{"formula": "SnInAuSe3", "sg": "Cmcm, No. 63", "xc": "r²SCAN with spin–orbit coupling", "remark": "The undoped crystal's own electrons and holes change the coefficient by 10 μV/K or more up to 10¹⁹ per cm³ at 600 K and up to 10¹⁹ at 900 K, and the second set's often at heavier doping and lower temperature too. Those values hang on the gap, and on giving electrons and holes the same relaxation time. r2SCAN usually makes a gap too narrow. HSE06 gives these bands a gap of 0.63 eV", "Seebeck coefficient along a at zero doping and T = 300 K [uV/K]": -384, "Seebeck coefficient along a at zero doping and T = 600 K [uV/K]": -182, "Seebeck coefficient along a at zero doping and T = 900 K [uV/K]": -103, "intrinsic Seebeck coefficient along the b axis at 300 K [uV/K]": 387, "intrinsic Seebeck coefficient along the b axis at 600 K [uV/K]": 170, "intrinsic Seebeck coefficient along the b axis at 900 K [uV/K]": 114}